First-principles data

At the PBEsol+D3(BJ) level, chalcopyrite AgAlS2 (+2.4% (001) biaxial strain) shows an energy relative to the unstrained cell of 4.350 meV/atom and a mean in-plane stress, positive in tension of 1.363 GPa.
According to PBEsol, Ca6 O2 Se3 (C2/m) (+1% equibiaxial strain in (001), other strain components zero) has an energy relative to the unstrained cell of 1.762 meV/atom and a mean in-plane stress, positive in tension of 1.255 GPa.
At the PET-OMat-S (machine-learned potential) level, Ba2HfS2Se2 (I4/mmm) (+2.4% biaxial strain in the (001) plane) shows an energy relative to the unstrained cell of 12.19 meV/atom and a mean in-plane stress, positive in tension of 2.631 GPa.
At the r2SCAN level, Cd2 Hg2 Se5 Zn1 (Cm) (+0.75% (001) biaxial strain) shows an energy relative to the unstrained cell of 0.575 meV/atom and a mean in-plane stress, positive in tension of 0.442 GPa.
At the WC level, Cs1 F5 Pb2 (I4/mmm) (uniaxially strained by -1.6% along [100]) shows an energy relative to the unstrained cell of 1.057 meV/atom and a uniaxial stress, positive in tension of -1.085 GPa.
At the r2SCAN level, Al3B2As5 (R3m) (+1.2% biaxial strain in the (10-10) plane) shows an energy relative to the unstrained cell of 3.467 meV/atom and a mean in-plane stress, positive in tension of 2.370 GPa.
According to r2SCAN-L, Cd4Pd2GaAl (P-6m2) (+1.2% biaxial strain in the (0001) plane) (remark: doubtful) has an energy relative to the unstrained cell of 2.662 meV/atom.
At the GFN1-xTB (tight binding) level, rutile-type RuO2 (+2.25% [100]/[001] shear strain) shows an energy relative to the unstrained cell of 1.238 meV/atom and a shear stress of 1.649 GPa.
According to rVV10, C6H16Al2Cl4N2 (P-1) (uniaxially strained by +1% along [010]) has an energy relative to the unstrained cell of 0.080 meV/atom and a uniaxial stress, positive in tension of 0.195 GPa.
At the PET-OMat-S (machine-learned potential) level, Cu1 Pd1 Rh6 (C2/m) (+1.5% (001) biaxial strain) shows an energy relative to the unstrained cell of 6.777 meV/atom and a mean in-plane stress, positive in tension of 5.094 GPa.
At the r2SCAN level, Au3 Ca2 In2 Pd1 (P3m1) (+2% equibiaxial strain in (0001), other strain components zero) (remark: doubtful) shows an energy relative to the unstrained cell of 10.08 meV/atom.
According to SevenNet-0 (machine-learned potential), ordered NbAs0.5P0.5 (Cm) (under uniaxial strain of +3% in the [001] direction, other dimensions fixed) has an energy relative to the unstrained cell of 11.17 meV/atom and a uniaxial stress, positive in tension of 6.802 GPa.
At the PET-MAD-S 1.6 (machine-learned potential) level, Cd4 Se5 Sn1 (I-4) (+3% equibiaxial strain in (001), other strain components zero) shows an energy relative to the unstrained cell of 15.03 meV/atom and a mean in-plane stress, positive in tension of 2.444 GPa.
According to PET-OMat-S (machine-learned potential), Co3 Cu6 Ti1 Zr2 (Fmmm) (+1.6% (001) biaxial strain) has an energy relative to the unstrained cell of 4.555 meV/atom and a mean in-plane stress, positive in tension of 3.446 GPa.
According to GFN1-xTB (tight binding), Ga2 In1 P3 (I-4m2) (-1.2% (001) biaxial strain) has an energy relative to the unstrained cell of 2.156 meV/atom and a mean in-plane stress, positive in tension of -1.246 GPa.
According to PBEsol, B1 KF (-0.8% (111) biaxial strain) has an energy relative to the unstrained cell of 0.611 meV/atom and a mean in-plane stress, positive in tension of -0.433 GPa.